DFT results

We ran DFT-r2SCAN on GaPt₂LaSi [P4/nmm, #129] and found that its total spin moment per formula unit is 0.00 μB.

When chalcopyrite CdSiP₂ is calculated with DFT-r2SCAN, the total spin moment per formula unit is 0.00 μB.

When HfPbO₃ [R3̄c, #167] is calculated with r2SCAN+U, the total magnetic moment is 0.00 μB per formula unit.

When IrRuSrO₆ [P312, #149] is calculated with DFT-PBEsol (remark: other calculations of this phase find no net moment), the total spin moment is 0.99 μB per formula unit.

We ran DFT-r2SCAN on AgPbZn₂As₃O₁₂ [C2/c, #15] and found that its net magnetisation per formula unit is 0.00 Bohr magnetons.

We ran HSE12 on Cd2VO4 [C2/m] (remark: another spin order may be lower) and found that its net magnetic moment is 1.00 μB per formula unit.

When A15 AlV₃ is calculated with r2SCAN+rVV10, the total magnetic moment is 0.00 μB/formula unit.

We ran HSEsol on MnHfBa₂O₆ [P4/mmm, #123] (remark: not the ground state) and found that its total spin moment per formula unit is 3.13 μB.

When TiSi [Cmmm, #65] is calculated with DFT-r2SCAN, the magnetic moment is 0.00 μB/formula unit.

We ran PW91 on L12 FePd₃ and found that its M_tot is 4.25 μB per formula unit.

We ran DFT-r2SCAN on Sc₈Se [P6̄2m, #189] and found that its magnetic moment is 0.00 μB/formula unit.

We ran HSE03 on NbV₂TiO₈ [C2/m, #12] (remark: another spin order may be lower) and found that its magnetic moment is 3.0 μB per formula unit.

We ran DFT-r2SCAN on Co₆H [P3̄1m, #162] and found that its net magnetic moment is 10.42 μB per formula unit.

We ran r2SCAN+rVV10 on ZnC₂N₃ [C2/m, #12] and found that its magnetic moment per formula unit is 0.00 μB.

We ran DFT-r2SCAN on NaAl(CO₃)(OH)₂ [Imma, #74] and found that its magnetic moment is 0.00 μB per formula unit.

When CoVSi [Pnma, #62] is calculated with DFT-r2SCAN, the magnetic moment is 0.00 μB per formula unit.

We ran r2SCAN+U on NaFeSe₂O₈ [C2/m, #12] and found that its total spin moment is 0.00 μB/formula unit.

When Y4ZnBi [F-43m] is calculated with DFT-r2SCAN, the net moment is 1.45 μB/formula unit.

We ran HSE06+D3(BJ) on NbVO₄ [Imm2, #44] (remark: another spin order may be lower) and found that its net moment is 2.00 μB/formula unit.

When BaS3 [P-421m] is calculated with DFT-PBE, the M_tot is 0.00 μB per formula unit.

When IrKO₃ [Cmcm, #63] is calculated with DFT-r2SCAN, the total spin moment is 0.00 μB/formula unit.

We ran DFT-r2SCAN on CrTbSi [Pnma, #62] (remark: 4f moments left out) and found that its net magnetisation per formula unit is 0.00 Bohr magnetons.

When InN₂O₆F [C2/m, #12] is calculated with r2SCAN+rVV10, the magnetic moment per formula unit is 0.00 μB.

We ran PBE+U on VLi₂NaF₈ [Cmcm, #63] and found that its total spin moment is 0.00 μB/formula unit.